ZnNiF₆ in R-3; r2SCAN+rVV10; ΔEf -2.09 eV atom⁻¹
Rb3NiO2 in P42/mnm; r2SCAN+SOC; m_orb(Ni) for M ∥ c 0.043 μ_B; m_orb(O) for M ∥ c 0.000 μ_B; μ_orb of Ni (spins ∥ a) 0.059 μ_B; μ_orb of O (spins ∥ a) 0.004 μ_B
Er3FeGe3 in Cmcm; r²SCAN; mean atomic volume 20.4 Å3/atom
Co₃Ni in P-6m2; r²SCAN; plasma frequency 7.02 eV; RMS Fermi velocity 5.24 ×10⁵ m/s; resistivity–mean free path product (ρλ) 6.74 ×10⁻¹⁶ Ω m²; lowest Drude plasma frequency 6.79 eV; largest intraband plasma frequency 7.14 eV; electrical resistivity times electron mean free path (ρ·λ) for transport along the best axis 6.46 ×10⁻¹⁶ Ω m²
Sb₃AsS₆(010) in Pmc2₁, S termination above As, S, S and Sb, from the bulk band edges; HSE06; conduction band minimum below the vacuum level 5.27 eV
CaNiPdP₂ in I-4m2; r²SCAN; real part ε1 of the complex permittivity for 633 nm light 1.7; ε″(633 nm) 12
Ag4SeS in P4mm; r²SCAN (remark: signs depend on the cell's orientation); piezoelectric stress constant (e15) -0.12 C m⁻²; piezoelectric stress constant (e31) 0.03 C m⁻²; piezoelectric stress constant (e33) 0.05 C m⁻²
Zr₂Pt₂Te₃Se₅ in Pm, +1.6% uniaxial strain parallel to [010]; r2SCAN+rVV10; lattice constant a 6.640 Å; cell length b 3.914 Å; c-axis lattice parameter 11.90 Å; density 7.246 g cm⁻³; average nearest-neighbor distance 2.658 Å; shortest Pt–neighbor distance in the first coordination shell 2.569 Å
K₇Au₃O₂ in I4/mmm; r2SCAN shifted to the HSE06 gap; calculated E_onset − Eg 0.07 eV; photon energy hν at the 10 per micron onset of direct absorption 2.55 eV; α at 589 nm (direct transitions only) 6.7 per μm; ideal solar cell efficiency for a 0.5 μm thick absorber with direct absorption only 27.7 %
stannite-type Cu₂HgSnTe₄, holes; HSE06+SOC; peak τ-scaled power factor σS²/τ at room temperature under the constraint abs(S) ≥ 100 μV K⁻¹ 4.8 ×10¹⁰ W/(m K² s); peak τ-scaled power factor σS²/τ at 600 K under the constraint abs(S) ≥ 100 μV K⁻¹ 14 ×10¹⁰ W/(m K² s); peak τ-scaled power factor σS²/τ at 900 K under the constraint abs(S) ≥ 100 μV K⁻¹ 30 ×10¹⁰ W/(m K² s)
ZnAu2F12 in C2/c; r²SCAN; ΔEf -1.34 eV atom⁻¹
Cd2GeO4 in Pnma; r2SCAN+rVV10; total magnetic moment per atom 0.00 μB per atom
W₂MoTe₂Se₄ in P3m1; r2SCAN+rVV10; ΔEf -0.45 eV atom⁻¹
RhPt3Zn4 in P4/mmm; r²SCAN; imaginary part of the interband dielectric function at 3 eV 12; imaginary part of the interband dielectric function at 5 eV 5.5
Pd₄Cu in Fmmm; r²SCAN; mean atomic volume 14.3 Å3/atom
YCu₃Ga₂ in Cmmm, Zn_Cu (8-fold site), substitution level 1/18; PET-OMat-S (machine-learned potential); substitution energy -0.05 eV
Ca[B(OH)₄]₂·2H₂O in P2/c, mobile electrons; HSE06+SOC; thermopower S with 1e+18 carriers/cm³ at 600 K -506 μV/K; thermopower S with 1e+19 carriers/cm³ at 600 K -310 μV/K; thermopower S with 1e+20 carriers/cm³ at 600 K -133 μV/K
NiAu₃As₈ in R-3; r²SCAN; bulk elastic modulus 107 GPa
Sc₄Ga₃Al in Pmm2; r²SCAN; ρλ along the worst axis 28.7 ×10⁻¹⁶ Ω m²; transport spin polarization 16 %
InAl₃Bi₄ in Cm, same cell size and shape as InAl₃Sb₄; GGA-PBEsol (remark: without LO-TO splitting); highest Γ-point phonon frequency 321 cm-1
Rb₂YScTe₄ in P2/m, Ba_Rb, Wyckoff site 1e at 0.5, 0.5, 0, growth conditions giving the lowest defect formation energy; r2SCAN+rVV10 with HSE06 band edges; energy of formation for net charge +1 with the electron chemical potential at the VBM -0.96 eV; energy of formation for net charge 0 with the electron chemical potential at the VBM 0.75 eV
Y3Ag4In2 in C2/m; r²SCAN; yttrium 4d density of states at the Fermi energy per eV per yttrium atom 0.84; silver 4d density of states at the Fermi energy per eV per silver atom 0.062; indium 5s density of states at the Fermi energy per eV per indium atom 0.027; indium 5p density of states at the Fermi energy per eV per indium atom 0.69
ScNbFeAl₃(11-20) in R3m; r²SCAN; E_surf 1.86 J/m^2
Yb₂Ru₃RhSi₄ in P-4m2; r²SCAN; mean atomic volume 16.5 Å3/atom